C32H28CaO14PbS4 in C2/m, (010) surface, ending in 2 O (out of C2O2) over S (out of C2S), 2 H, 2 C (out of C2S), 2 C, 2 H, 2 C (out of C2O2) and 2 C | r2SCAN+rVV10 | energy per unit area to cleave the crystal 24.9 meV Å⁻² | directionally averaged tensile surface stress 0.1 N/m